DFT results

* Au2CoTe5 (P-3m1): r2SCAN+rVV10 volume of the unit cell 196.4 Å³, number of formula units Z 1